Simulation summary

| compound | symmetry | system | theory | remark | result |
|---|---|---|---|---|---|
| iridium zirconium silicide Ir2ZrSi | Cmcm | - | r2SCAN | - | formation enthalpy -1.0 eV/atom |
| Mn(SeO4)2 | C2/m | - | r2SCAN+rVV10 | - | average phonon frequency of the Mn atoms 319 cm⁻¹; average phonon frequency of the Se atoms 312 cm⁻¹; average phonon frequency of the O atoms 453 cm⁻¹ |
| Sc8PtZn2 | C2/m | - | r2SCAN | - | Sc 3d partial density of states at the Fermi level per eV per Sc atom 0.94; Pt 5d partial density of states at the Fermi level per eV per Pt atom 0.29; Zn 3d partial density of states at the Fermi level per eV per Zn atom 0.024 |
| intermetallic SrCuAu4Al2 | R-3m | - | r2SCAN | - | Fermi-level density of states 0.34 per eV per atom |
| GaAl3N3As | P3m1 | on the lattice of GaAl3N3Sb | BEEF-vdW | - | electronic density of states near the Fermi level (within about 0.2 eV) 0.165 states/eV per atom |
| bismuth iron oxide Bi5Fe2O12 | C2/m | - | r2SCAN+U | with spin-orbit coupling | energy relative to the most stable decomposition products 63 meV per atom |
| P63/mmc Ti2AlC(0001)/P63/mmc Ru(10-10), coincidence cell 3 | - | - | r2SCAN+rVV10 | - | work per unit area to separate the interface into two free surfaces 5.66 J m-2; shortest interfacial contact distance 2.50 Å; ΔΦ (film relative to the substrate) -0.218 eV |
| intermetallic BaPtGa4 | Cmcm | - | r2SCAN | - | density of states at the Fermi energy including spin-orbit interaction 0.33 per eV per atom |
| C4H6O3S2 | P21/c | - | r2SCAN+rVV10 | - | E above hull 212 meV per atom; cohesive energy (E_coh) 4.40 eV/atom; density ρ 1.68 g/cm3 |
| Zr2GeO6 | P2/c | (010) surface | r2SCAN | - | surface energy γ 1.2 J m-2 |
| Mg6ZnIn2 | P-62m | (10-10) surface, 21.0 Å film | PET-OMat-S (machine-learned potential) | - | surface energy γ 0.6 J m-2 |
| KPuO2(NO3)3 | C2/c | - | r2SCAN | - | magnetization M 0.1 μB per atom |
| thulium nitride | Fm-3m | temp. 300 K | r2SCAN | - | cutoff frequency for 50% of the phonon heat transport 118 cm⁻¹; cutoff frequency for 90% of the phonon heat transport 259 cm⁻¹ |
| W2Zr2Se3Te5 | P3m1 | lattice fixed to that of W2Mo2Se3Te5 | optB88-vdW | - | electronic density of states near the Fermi level (within about 0.4 eV) 0.517 states/eV per atom |
| YInPo2 | R-3m | - | r2SCAN+rVV10 | - | Y–Po nearest-neighbor distance 3.17 Å; In–Po nearest-neighbor distance 3.41 Å |
| Ca2La2Mg3 | Cmmm | - | r2SCAN | - | normalized volume derivative of the magnetic moment, (V/M)(dM/dV) 1.08; bulk modulus B 24.5 GPa |
| C10H40Mn2N10S6Sn2 | P-1 | - | r2SCAN+rVV10 | - | magnetization M 0.0 μB per atom |
| nickel hafnium titanium oxide Ni2Hf2Ti3O12 | Pc | - | r2SCAN+U | not an altermagnet | spin polarisation of the current along its most favourable direction 0.00 %; maximal altermagnetic spin-splitting energy 0.00 eV; avg. altermagnetic splitting ΔE_avg 0.000 eV |
| intermetallic Sc2CuZn3 | Pmm2 | - | r2SCAN | - | real part ε_1 of the complex permittivity for 633 nm light -9.1; imaginary part of the dielectric function at 633 nm 12 |
| barium lanthanum fluoride Ba2LaF7 | P21/c | - | r2SCAN with spin–orbit coupling | - | valence-band spin splitting 0.00 meV; linear spin-splitting coefficient for holes 0.00 eV Å; magnitude of the conduction-band spin splitting 0.00 meV; conduction band spin splitting parameter α_c 0.00 eV Å |
| Rb5AuAs2 | P63/mmc | - | r2SCAN+rVV10 | elastically unstable | density ρ 4.29 g/cm3 |
| hexagonal InGaO3 | P63/mmc | (10-10) facet | r2SCAN+rVV10 | - | surface energy γ 1.4 J m-2 |
| Pr3Sb5O12 | I-43m | - | r2SCAN | - | avg. Bader vol. (Pr) 17.1 Å3; avg. Bader vol. (Sb) 22.9 Å3; avg. Bader vol. (O) 14.7 Å3 |
| cadmium zinc sulfide CdZn4S5 | P3m1 | point defect V(S), on the 1b lattice site, (x, y, z) = (1/3, 2/3, 0.77) | HSE06 | further charges may be stable | (2+/0) charge transition level above the VBM 1.51 eV; (2+/0) charge transition level below the CBM 1.06 eV |